Simulation summary

Compound  Symmetry  Case  Functional  Remark  Result
Pt₇Ni₂  P3̄1m, #162  pressurized to 7.5 GPa  PBEsol+DMFT  -  electronic heat capacity coefficient γ 57.573 mJ/(mol K²)
Ti₂V₃CN₄  P6̄m2, #187  -  PBEsol+DMFT  -  electronic heat capacity coefficient γ 20.02 mJ/(mol K²)
YbAuSb  P63mc  -  DFT (r2SCAN)  -  isochoric heat capacity (50 K) 46.5 J/(mol K); isochoric heat capacity (100 K) 64.8 J/(mol K); isochoric heat capacity (200 K) 72.0 J/(mol K); isochoric heat capacity (298 K) 73.5 J/(mol K); isochoric heat capacity (600 K) 74.4 J/(mol K); isochoric heat capacity (1000 K) 74.7 J/(mol K)
Si₅₉C₄₁ glass (mass density 2.474 g cm⁻³)  -  -  r²SCAN+rVV10  a learned potential made the glass  vibrational entropy at 300 K 1.55 k_B per atom; zero-point energy 89.2 meV/atom
CuTeSe₂  Cm, #8  -  r²SCAN+rVV10  -  energy above hull 119 meV/atom; cohesive energy 3.00 eV/atom; states at Fermi level 0.23 per eV per atom; unenhanced Sommerfeld coefficient 2.16 mJ/(mol K²); density 6.07 g/cm³; formation energy with spin-orbit coupling 0.007 eV/atom
Pd₂Zn  Pnma, #62  -  DFT (r2SCAN)  -  energy above hull 0.0 meV/atom; cohesive energy 3.70 eV/atom; states at Fermi level 0.23 per eV per atom; unenhanced Sommerfeld coefficient 1.59 mJ/(mol K²); density 10.75 g/cm³
YMgFe  C2/m, #12  -  DFT (r2SCAN)  -  energy above hull 157 meV/atom; cohesive energy 3.42 eV/atom; states at Fermi level 0.70 per eV per atom; unenhanced Sommerfeld coefficient 4.92 mJ/(mol K²); density 4.18 g/cm³
Sc₃Ti₃FeBiSb  P6̄, #174  -  PBEsol+DMFT  -  electronic heat capacity coefficient γ 47.286 mJ/(mol K²)